Computed values

We ran r2SCAN on Au$_2$LaMgZn [No. 119] and found that its unscreened intraband plasma energy is 5.42 eV, its minimum Drude plasma frequency over polarization directions is 5.12 eV, its lowest plasmon frequency is 10.54 eV, its plasmonic quality factor −ε$_1$/ε$_2$ at 633 nm is 0.64, its solar absorptance at zero transmittance is 31 % and its VLT (10 nm film) is 35 %.